First-principles data

crystal & symmetry & method & remark & result \\
\hline
Sn₄Ta₄C₅Ge₃ & P3m1 & rev-vdW-DF2 & - & unit cell volume (16 atoms) 294.7 Å³; volume per atom 18.42 Å³ \\
Cd₂Te₃I₄ & P3̄m1 & r²SCAN+D4 & - & cell volume (Z = 1) 325.7 Å³; volume per atom 36.19 Å³ \\
Ba₂PdAsH & P2₁/m & r²SCAN+rVV10 & - & unit cell volume 259.7 Å³; number of formula units Z 2 \\
Pb₆SiO₈ & F4̄3m & MACE-MPA-0 (machine-learned potential) & - & cell volume V 1263 Å³; number of atoms in the cell 60 \\
Te4Se5 & P3m1 & r²SCAN+rVV10 & - & unit-cell volume 255.5 Å³; number of formula units Z 1 \\
LuAsO4 & I41/amd & DFT (LDA) & - & unit cell volume 294.4 Å³; number of formula units Z 4 \\
Pd₇Ag₄Ge₆ & Im3̄m & DFT-r2SCAN & - & volume of the conventional unit cell 552.2 Å³; number of formula units Z 2 \\
Cu4Zn3As2 & I4/mmm & r²SCAN+D4 & - & unit cell volume 252.5 Å³; number of atoms in the cell 18 \\
Zn₂CoTa₂O₈ & C2/c & r²SCAN+U & - & unit-cell volume 584.0 Å³; number of formula units Z 4; volume per atom 11.23 Å³ \\
InGaPAs & P4̄m2 & PET-MAD-S 1.6 (machine-learned potential) & - & cell volume 193.6 Å³; number of formula units Z 2 \\
Ca₅In₄Sn & P4/mmm & DFT-r2SCAN & - & volume of the conventional unit cell (Z = 1) 283.1 Å³ \\
MnW₂Si & Fm3̄m & MACE-MPA-0 (machine-learned potential) & not the ground state & cell volume 219.4 Å³; number of atoms in the cell 16 \\
tantalum carbide & P6̄2m & PET-OMat-S (machine-learned potential) & - & volume of the conventional unit cell (Z = 3) 73.51 Å³ \\
Rb2S & Pnma & DFT-r2SCAN & - & conventional cell volume 422.3 Å³; number of formula units Z 4 \\
beta-lithium gallate & - & DFT-PBE & - & cell volume 178.6 Å³; number of atoms in the cell 16 \\
Fe₂ZnGaAl₄ & Pnnm & DFT-r2SCAN & - & unit cell volume 246.7 Å³; number of formula units Z 2; volume per atom 15.42 Å³ \\
ScGeTe4 & Cmc21 & r²SCAN+rVV10 & - & cell volume (24 atoms) 715.1 Å³ \\
NaSn₅ & P4̄2₁m & PET-OMat-S (machine-learned potential) & - & unit cell volume 370.3 Å³; number of atoms in the cell 12; volume per atom 30.86 Å³ \\
Sc4CoRu3C8 & I-42m & PET-OMAD-S (machine-learned potential) & - & unit-cell volume 353.8 Å³; number of atoms in the cell 32; volume per atom 11.06 Å³ \\
LuAM (LuAM) & - & DFT-r2SCAN & - & unit cell volume (Z = 4) 774.0 Å³; volume per atom 12.90 Å³ \\
WAl2NbCo8 & P3m1 & PET-OMat-S (machine-learned potential) & - & volume of the conventional unit cell 144.5 Å³; number of atoms in the cell 12 \\
RbNaCaCl₄ & Imma & r²SCAN+rVV10 & - & unit-cell volume (28 atoms) 865.8 Å³; volume per atom 30.92 Å³ \\
Nb₄Ru & R3̄m & DFT-PBEsol & - & unit cell volume (hexagonal axes, 15 atoms) 248.5 Å³ \\
Cs₂MgCdAs₂ & P4̄m2 & DFT-r2SCAN & - & cell volume (6 atoms) 189.0 Å³ \\
LuRu₃Si₂ & P6/mmm & DFT-r2SCAN & - & cell volume V (6 atoms) 94.08 Å³ \\
silica & I4/mcm & PBE+D3(BJ) & - & cell volume V 153.7 Å³; number of formula units Z 4; volume per atom 12.81 Å³ \\
Ti₃BC & R3̄m & DFT-r2SCAN & - & volume of the unit cell (hexagonal axes, 30 atoms) 370.5 Å³ \\
Ti₃MnFe₂ & P4/mmm & DFT-PBEsol & - & unit-cell volume 75.41 Å³; number of atoms in the cell 6 \\
SrHfN₂ & P4/nmm & DFT-r2SCAN & - & unit cell volume (Z = 2) 133.3 Å³ \\
Hf₃Nb₃Pd₄Al₆ & Amm2 & DFT-r2SCAN & - & unit cell volume 559.5 Å³; number of formula units Z 2 \\
MgHg₄Se₂Te₃ & I4̄m2 & SG4 & - & volume of the conventional unit cell 640.5 Å³; number of formula units Z 2; volume per atom 32.02 Å³ \\
Zr₂CN & P6̄m2 & DFT-PBEsol & - & unit-cell volume 98.25 Å³; number of atoms in the cell 8 \\